1. CuO₈W₂Y in P2/c, #13: the Bethe-Salpeter equation for an X-ray absorption spectrum (on r²SCAN's bands) (remark: at one of O's 4 sites) X-ray absorption cross section at the first maximum of the oxygen K edge from the Bethe–Salpeter equation 2.06 Mb